ilmenite-type MnO₃Zn by hybrid HSE06, quasi-harmonic to first order → average linear thermal expansion coefficient at 300 K (HSE06) 8.2 10⁻⁶/K, average linear CTE (300–1000 K, HSE06) 9.8 10⁻⁶/K, Grüneisen γ (300 K, HSE06) 1.41, rate of pressure rise with temperature at constant volume (HSE06, 300 K) 4.38 MPa/K